Q: What does AM05 give for LiRuSe3 (lithium ruthenium selenide) (space group R-3, rhombohedral)?
A: The near-Fermi-level density of states (DOS, window half-width ≈ 0.2 eV) is 0.808 states/eV per atom.

Task: estimate the r2SCAN+U result for TlMnPuCl6 (thallium manganese plutonium chloride) (space group P-31c, trigonal).
Answer: energy above hull (E_hull) 33 meV/atom and calculated density 4.19 g cm⁻³

Q: What does DFT (r2SCAN) give for Ga2Al2PAs3 (space group Fmm2, orthorhombic) (-0.75% equibiaxial strain in (001))?
A: The lowest optical-branch frequency at the BZ center (negative for an imaginary mode) is 96.65 cm^-1, the mean clamped-ion dielectric constant is 9.296 and the directionally averaged long-wavelength refractive index is 3.049.

Q: What does r2SCAN+rVV10 give for hexagonal MoSe2(0001) covered by orthorhombic Cu3Al(001)?
A: The shortest nearest-neighbor distance across the interface is 2.43 Å and the interface dipole Δ is 0.25 eV.